DFT results

Compound, Space group, Theory, Remark, Result
La2Pd4P3, I-4m2, r2SCAN, -, volume of the conventional unit cell 340.4 Å³; number of atoms in the cell 18
AgAuNi6In2, Cm, LDA, -, volume of the unit cell 265.2 Å³; number of formula units Z 2
Cu2CdO4, I41/amd, r2SCAN+U, -, cell volume 341.3 Å³; number of atoms in the cell 28
Fe2Co3Ni3, P4mm, PBEsol, -, unit cell volume (8 atoms) 84.70 Å³
Ca2Zn4AlSn3, C222, HSE06, -, cell volume V 450.5 Å³; number of formula units Z 2
Ni2SSe2, R-3m, rev-vdW-DF2, -, "cell volume V (hexagonal axes, 15 atoms) 240.6 Å³"
LiGeB6, Cmce, r2SCAN+rVV10, -, volume of the conventional unit cell (Z = 8) 576.6 Å³; volume per atom 9.010 Å³
Zr2InC MAX phase, -, r2SCAN+rVV10, -, conventional cell volume (Z = 2) 145.9 Å³
RbKTl2Br3Cl, Pm, r2SCAN, -, unit cell volume 296.3 Å³; number of formula units Z 1
ordered Rb0.5Na0.5YO2, P63/mmc, r2SCAN, -, volume of the unit cell (16 atoms) 247.5 Å³
ordered Sn0.5Si0.5O2, P-421m, SevenNet-l3i5 (machine-learned potential), -, conventional cell volume (12 atoms) 122.1 Å³
HfVPd10, C2/m, r2SCAN, -, cell volume 362.0 Å³; number of atoms in the cell 24; volume per atom 15.08 Å³
ordered Sc0.8Ga0.2N, R-3m, SevenNet-l3i5+D3(BJ) (machine-learned potential), -, unit cell volume (hexagonal axes) 326.6 Å³; number of atoms in the cell 30
Zr2NiZn, P4/mmm, PBEsol, -, volume of the unit cell (Z = 1) 67.33 Å³; volume per atom 16.83 Å³
Heusler HfRh2Al, -, PET-OMat-S (machine-learned potential), -, unit cell volume 250.5 Å³; number of atoms in the cell 16
YMn2GeSi, I4mm, HSE06, doubtful, unit cell volume (10 atoms) 184.3 Å³; volume per atom 18.43 Å³